Calculated properties

Q: What does HSEsol give for MoO₂ (Pa-3) (remark: another spin order may be lower)?
A: The total magnetic moment per formula unit is 2.00 μB.

Task: estimate the GGA-PBEsol result for LiCuP (P4/nmm).
Answer: total magnetic moment per formula unit 0.00 μB

Q: What does r²SCAN give for CrMoPd8 (P4/m) (remark: not the ground state)?
A: The total magnetic moment per formula unit is 3.10 μB.

Q: What does HSE give for Zr₂Cu₃Si (R-3m) (remark: another spin order may be lower)?
A: The total magnetic moment per formula unit is 2.33 μB.